Calculations on PbMg15Zn8Se16S8 [P1] with r2SCANh yield a computed VBM–CBM gap of 2.72 eV.

Calculations on P-3m1 Er2O2Se(01-11) on R3m InSe(0001) with r2SCAN+rVV10 with HSE06 band edges (remark: 4f levels left out) yield a valence band lineup (Er$_2$O$_2$Se measured from InSe) of 0.485 eV and a conduction band lineup (Er$_2$O$_2$Se measured from InSe) of 2.34 eV.